First-principles data

DFT-r2SCAN run on Cr2GeC MAX phase (P63/mmc) finished: Young modulus = 192 GPa [lab value: Young's modulus 245 GPa]
r2SCAN+rVV10 run on a-Si0.722N0.278:H (28 at.% H, 2.289 g/cc) (remark: a learned potential made the glass) finished: Young modulus = 105.021 GPa, mean bond length ⟨d⟩ = 2.043 Å, formation energy = -0.241 eV/atom, pressure = 2.746 GPa
r2SCAN+U run on Ni11Mn2O13 (nickel manganese oxide) (P-1) finished: Young modulus = 257 GPa
r2SCAN+rVV10 run on amorphous C69Si16N15 at 3.260 g/cm³ (remark: a learned potential made the glass) finished: Young modulus = 503.235 GPa, mean coordination number (MCN) = 3.700, mean bond length ⟨d⟩ = 1.617 Å, formation energy = 0.268 eV/atom, pressure = 15.774 GPa